tetragonal Sc4TiN5 (I4/mmm, no. 139) by a learned potential, harmonic, on a structure that the potential relaxed and DFT didn't -> lowest Γ-point optical phonon frequency from a machine-learned potential (negative if imaginary) 171 cm-1, highest Γ-point phonon frequency without LO-TO splitting (machine-learning potential) 646 cm-1, MLIP-predicted frequency of the softest cell-doubling mode (negative for an unstable mode) 93 cm-1, most negative phonon frequency (MLIP, 0 if no imaginary modes) 0 cm-1, maximum phonon frequency (machine-learning potential) 679 cm-1, average phonon frequency from a machine-learning interatomic potential 399 cm-1
CuNiMnO4 (P4322) by a learned potential, harmonic, on a structure that the potential relaxed and DFT didn't -> lowest Γ-point optical phonon frequency from a machine-learned potential (negative if imaginary) 94 cm-1, highest Γ-point phonon frequency without LO-TO splitting (machine-learning potential) 682 cm-1, MLIP-predicted frequency of the softest cell-doubling mode (negative for an unstable mode) 34 cm-1, most negative phonon frequency (MLIP, 0 if no imaginary modes) 0 cm-1, maximum phonon frequency (machine-learning potential) 682 cm-1, average phonon frequency from a machine-learning interatomic potential 368 cm-1